First-principles data

1. orthorhombic BeLi<sub>6</sub>O<sub>4</sub> (Pban, No. 50), temperature: 300, bands: hse06, carriers: holes, doping: 19: r2SCAN's bands fitted to HSE06's (with spin-orbit coupling) bandgap of the input band structure (HSE06 with SOC) 7.20 eV
2. rhombohedral AlLaH<sub>6</sub> (R-3, No. 148), temperature: 300, bands: hse06, carriers: holes, doping: 19: r2SCAN's bands fitted to HSE06's (with spin-orbit coupling) bandgap of the input band structure (HSE06 with SOC) 3.44 eV
3. wolframite indium tantalate, temperature: 300, bands: hse06, carriers: holes, doping: 19: r2SCAN's bands fitted to HSE06's (with spin-orbit coupling) bandgap of the input band structure (HSE06 with SOC) 5.33 eV